DFT results

We ran r2SCAN on PbO (space group P63/mmc) (on the lattice of BaO) and found that its average nearest-neighbour interatomic distance is 2.742 angstrom and its mean bond length between the Pb site and its 6 nearest neighbours is 2.742 angstrom. We ran r2SCAN on α-PbO2-type stannic oxide (space group Pbcn) (applied [010]–[100] shear of +1.8%) and found that its average nearest-neighbour interatomic distance is 2.033 angstrom, its shortest Sn nearest-neighbour distance is 2.028 angstrom and its first-shell Sn bond distance (max.) is 2.122 angstrom. When a (100)-oriented film of FeIr2Rh (~8 Å thick ({110} of the parent tetragonal lattice), outermost Fe replaced by Ru) is calculated with PBEsol, the average nearest-neighbour interatomic distance is 2.579 angstrom, the z_max − z_min of the atomic positions is 5.578 angstrom and the distance from a substituted site to the nearest host atom in the film is 2.602 angstrom. We ran r2SCAN on a (110) slab of La5SnTe4 (space group I4/m) (14.4 Å thick) and found that its average nearest-neighbour interatomic distance is 3.170 angstrom, its extent of the slab's atomic coordinates along the surface normal is 13.35 angstrom and its minimum interatomic distance is 3.062 angstrom. When Pb3SnO (space group Pm-3m) (on the lattice of Ca3SnO) is calculated with r2SCAN, the average nearest-neighbour interatomic distance is 2.608 angstrom and the mean bond length between the Pb site and its 2 nearest neighbours is 2.409 angstrom. When Li2PbGeS4 (space group I-42m) (at the lattice parameters of Li2PbGeSe4) is calculated with r2SCAN, the average nearest-neighbour interatomic distance is 2.468 angstrom and the mean bond length between the S site and its 3 nearest neighbours is 2.485 angstrom. When LaMoNAs (space group P4/nmm) (on the lattice of LaRuNAs) is calculated with r2SCAN, the average nearest-neighbour interatomic distance is 2.093 angstrom and the mean bond length between the Mo site and its 4 nearest neighbours is 2.463 angstrom. We ran r2SCAN on a (110) slab of Nb5Mo4Ru (space group P4/mmm) (9.0 Å thick) and found that its average nearest-neighbour interatomic distance is 2.688 angstrom, its extent of the slab's atomic coordinates along the surface normal is 6.730 angstrom and its minimum interatomic distance is 2.552 angstrom.